{"compound": "NaSbS2", "space_group": "C2/m, #12", "method": "GGA-PBEsol", "volume of the conventional unit cell (Z = 2) [Å³]": 178.7}
{"compound": "CsCl-type MgPd", "method": "MACE-MPA-0 (machine-learned potential)", "volume of the conventional unit cell [Å³]": 32.14, "number of atoms in the cell": 2}
{"compound": "BaZrWN4", "space_group": "Pnma", "method": "r²SCAN", "volume of the conventional unit cell [Å³]": 489.2, "number of formula units Z": 4}
{"compound": "TiIrBi", "space_group": "F-43m, #216", "method": "r²SCAN", "volume of the conventional unit cell [Å³]": 246.7, "number of formula units Z": 4}
{"compound": "Li8ZnCdN4", "space_group": "P2/m", "method": "PET-OMat-S (machine-learned potential)", "volume of the conventional unit cell [Å³]": 152.1, "number of formula units Z": 1}
{"compound": "Al11O15N", "space_group": "P1, #1", "method": "r²SCAN", "volume of the conventional unit cell [Å³]": 247.9, "number of formula units Z": 1}
{"compound": "Mg7Ga", "space_group": "Fm-3m, #225", "method": "GGA-PBEsol", "volume of the conventional unit cell (32 atoms) [Å³]": 689.4, "volume per atom [Å³]": 21.54}
{"compound": "LaNi9Si4", "space_group": "I4/mcm", "method": "GGA-PBEsol", "volume of the conventional unit cell [Å³]": 683.8, "number of atoms in the cell": 56}
{"compound": "AuCu2Zn", "space_group": "F222, #22", "method": "HSE", "volume of the conventional unit cell [Å³]": 223.2, "number of atoms in the cell": 16}
{"compound": "RuPdO2", "space_group": "R-3m, #166", "method": "HSE", "volume of the conventional unit cell (hexagonal axes) [Å³]": 135.4, "number of formula units Z": 3}
{"compound": "Cd3SnSe4", "space_group": "I-42m", "method": "PET-OMat-S (machine-learned potential)", "volume of the conventional unit cell (16 atoms) [Å³]": 512.8, "volume per atom [Å³]": 32.05}
{"compound": "Pd2InSb", "space_group": "P-6m2", "method": "r²SCAN", "volume of the conventional unit cell (Z = 1) [Å³]": 80.84, "volume per atom [Å³]": 20.21}
{"compound": "KRhO2", "space_group": "Fd-3m, #227", "method": "GGA-PBEsol", "volume of the conventional unit cell (64 atoms) [Å³]": 776.5}
{"compound": "antiferrodistortive SrTiO3", "method": "r2SCAN+D3(BJ)-ATM", "volume of the conventional unit cell [Å³]": 236.7, "number of formula units Z": 4}
{"compound": "YPtSn4", "space_group": "Cmcm", "method": "r²SCAN", "volume of the conventional unit cell (24 atoms) [Å³]": 592.6}
{"compound": "C15 YbAl2", "method": "r2SCAN+D3", "volume of the conventional unit cell [Å³]": 469.9, "number of atoms in the cell": 24}
{"compound": "K2HfBr6", "space_group": "P21/c, #14", "method": "r²SCAN", "volume of the conventional unit cell (18 atoms) [Å³]": 610.4}
{"compound": "PbFe2SnO6", "space_group": "P4/mmm", "method": "GGA-PBE", "volume of the conventional unit cell [Å³]": 114.8, "number of atoms in the cell": 10, "volume per atom [Å³]": 11.48}
{"compound": "WMoS4", "space_group": "P-6m2", "method": "r2SCAN+rVV10", "volume of the conventional unit cell (6 atoms) [Å³]": 108.5}
{"compound": "SnSi3", "space_group": "P-3m1, #164", "method": "r²SCAN", "volume of the conventional unit cell [Å³]": 187.7, "number of formula units Z": 2}
{"compound": "wurtzite SiGe", "space_group": "P63mc, #186", "method": "PET-MAD-S 1.6 (machine-learned potential)", "volume of the conventional unit cell [Å³]": 85.63, "number of formula units Z": 2}
{"compound": "HfSnS2Se2", "space_group": "Pm, #6", "method": "optB88-vdW", "volume of the conventional unit cell [Å³]": 151.0, "number of atoms in the cell": 6}
{"compound": "CsMgZnBiSe", "space_group": "C2221, #20", "method": "r²SCAN", "volume of the conventional unit cell (Z = 4) [Å³]": 640.2}
{"compound": "Au4Cu2Li3", "space_group": "C2/m", "method": "GGA-PBEsol", "volume of the conventional unit cell [Å³]": 258.9, "number of formula units Z": 2}
{"compound": "B2AsN", "space_group": "P-4m2, #115", "method": "PET-MAD-S 1.6 (machine-learned potential)", "volume of the conventional unit cell [Å³]": 38.48, "number of formula units Z": 1}
{"compound": "Mg3NiAu2", "space_group": "P4/mmm", "method": "GGA-PBEsol", "volume of the conventional unit cell (6 atoms) [Å³]": 96.45}
{"compound": "NbTa3Si2", "space_group": "Fmm2, #42", "method": "BEEF-vdW", "volume of the conventional unit cell [Å³]": 390.3, "number of atoms in the cell": 24}
{"compound": "WMo2B3", "space_group": "Cmcm, #63", "method": "GGA-PBE", "volume of the conventional unit cell (24 atoms) [Å³]": 250.3, "volume per atom [Å³]": 10.43}
{"compound": "FeNi3", "space_group": "P63/mmc, #194", "method": "GGA-PBE", "volume of the conventional unit cell [Å³]": 89.04, "number of atoms in the cell": 8}
{"compound": "Mg2SnGeO6", "space_group": "R3, #146", "method": "GGA-PBE", "volume of the conventional unit cell (hexagonal axes, 30 atoms) [Å³]": 320.8}
{"compound": "Ra2ZnSeO6", "space_group": "Fm-3m, #225", "method": "HISS+SOC", "volume of the conventional unit cell (Z = 4) [Å³]": 523.7}
{"compound": "BaLa2SnO6", "space_group": "R3, #146", "method": "r2SCAN+SOC", "volume of the conventional unit cell (hexagonal axes, Z = 3) [Å³]": 506.9}